Calculated properties

| Formula | Space group | Functional | Mean atomic volume [Å³/atom] |
|---|---|---|---|
| ScFeRhGe | F-43m | DFT (r2SCAN) | 14.5 |